DFT results

* monoclinic BiAc2Rb3S6 [C2/m], Rb_Ac center: r2SCAN+rVV10 with HSE06 band edges (remark: further charges may be stable) ε(2−/1−) − Ev 0.83 eV, Ec − ε(2−/1−) 2.93 eV
* Ba4TiSb4 [P42/nmc], Sn on Sb's site: HSE ε(0/1+) − Ev 0.21 eV, Ec − ε(0/1+) 0.87 eV, ε(1−/0) − Ev 0.72 eV, Ec − ε(1−/0) 0.36 eV